titanium niobium carbide TiNb₂C₃ (space group No. 141), (001) face by DFT-r2SCAN -> surface energy σ 1.56 J/m²